First-principles data

| compound | space group | system | theory | result |
|---|---|---|---|---|
| ZrNiGeAs (100) surface | P4/nmm | t_film = 5.6 Å | PBEsol+DMFT | Sommerfeld coefficient γ 10.120 mJ/(mol K²) |
| PtNi7 | P-6m2 | - | PBEsol+DMFT | Sommerfeld coefficient γ 136.80 mJ/(mol K²) |
| C40 tantalum disilicide (TaSi2) | P6222 | - | r2SCAN | heat capacity per unit mass at 300 K 0.280 J g⁻¹ K⁻¹; Cel 0.6 J/(mol K) |
| MnMg2N3 | P-1 | uniaxially strained by -1% along [001] | PBEsol+DMFT | Sommerfeld coefficient γ 14.964 mJ/(mol K²) |
| CoNi3 | P63/mmc | (0001) in-plane biaxial strain of +2.4%, no out-of-plane cell relaxation | PBEsol+DMFT | Sommerfeld coefficient γ 105.48 mJ/(mol K²) |
| RuAl2 | Fddd | - | r2SCAN | phonon entropy Sph(50 K) 2.1 J/(mol K); phonon entropy Sph(100 K) 12.9 J/(mol K); phonon entropy Sph(200 K) 41.4 J/(mol K); phonon entropy Sph(298 K) 65.1 J/(mol K); phonon entropy Sph(600 K) 113.1 J/(mol K); phonon entropy Sph(1000 K) 150.3 J/(mol K) |
| LaCrC2 | Amm2 | at 4 GPa | PBEsol+DMFT | Sommerfeld coefficient γ 16.692 mJ/(mol K²) |
| RhSi4P4 | P1 | - | r2SCAN | convex hull distance ΔE_hull 77 meV/atom; atomization energy per atom 4.53 eV per atom; DOS at the Fermi level 0.39 per eV per atom; bare electronic specific heat coefficient γ 8.37 mJ/(mol K²); crystallographic density Dx 3.69 g/cm3 |